rhombohedral InSb2Te4 in #166, (0001)-oriented surface, outermost layer Te, subsurface Sb
functional: r²SCAN+rVV10
E_cleav: 21.8 meV/Å^2
isotropic surface stress f (tensile positive): 0.2 N/m